Calculated properties

Compound & Space group & Theory & Result \\
\hline
K3NaMg2Si2O8 & Pca2_1, #29 & r2SCAN+rVV10 & volumetric mass density 2.78 g/cm^3; energy relative to competing phases 17 meV/atom; cohesive energy 5.19 eV/atom \\
Ag3MnO4 & C2/c, #15 & r2SCAN+U & saturation magnetization 0.20 T \\
SrSc2Ga4 & Immm, #71 & r²SCAN & wavelength at the reflectance minimum 520 nm; reflectivity at the dip 40 % \\
Mg3NiO4 & Cmmm, #65 & r2SCAN+U & one-dimensional rms displacement of Mg atoms at 298 K 0.063 Å; one-dimensional rms displacement of Ni atoms at 298 K 0.058 Å; one-dimensional rms displacement of O atoms at 298 K 0.063 Å \\
Hf2Rh9Sn & P4/mmm, #123 & r²SCAN & reflectivity (450 nm) 56 %; reflectivity (550 nm) 55 %; reflectivity (633 nm) 69 %; reflectivity (650 nm) 70 % \\
Na4CrV3O8 & C2/m, #12 & HSE & maximum magnitude of the atomic-sphere moment μ(Cr) 2.47 μ_B; maximum magnitude of the atomic-sphere moment μ(V) 1.53 μ_B \\
CoGa/aluminum nitride (0001) & - & r²SCAN & interfacial energy per unit area (γ_int) 1.61 J m⁻² \\
HfSeS & P2_1/m, #11 & r2SCAN+rVV10 & CBM effective mass 0.70 m_0 \\